Calculated properties

1. In₃NPAs (P3m1, No. 156): PBEsol volume of the conventional unit cell 135.9 Å³, number of atoms in the cell 6, volume per atom 22.66 Å³
2. Y₆CSe₂S₃ (C2/m, No. 12): r²SCAN unit cell volume (Z = 2) 517.2 Å³, volume per atom 21.55 Å³
3. VO₂ (P4/nmm, No. 129): r²SCAN unit cell volume (Z = 2) 62.34 Å³, volume per atom 10.39 Å³
4. alpha-As₂Te₃: r2SCAN+rVV10, at 300 K with vibrations unit-cell volume 592.4 Å³, number of formula units Z 4, volume per atom 29.62 Å³
5. Ga₅CuHf (P4/mmm, No. 123): WC unit cell volume 116.3 Å³, number of formula units Z 1
6. Ir₄P₅N₃ (P1, No. 1): r²SCAN volume of the unit cell 156.0 Å³, number of formula units Z 1
7. Au4Al3 (I4/mmm): EAM (force field) (remark: doubtful: it relaxed to a cell whose proportions differ from the given one's by over 8%) volume of the unit cell (Z = 2) 244.6 Å³
8. CrFe2Al (F-43m): r²SCAN conventional cell volume (16 atoms) 202.3 Å³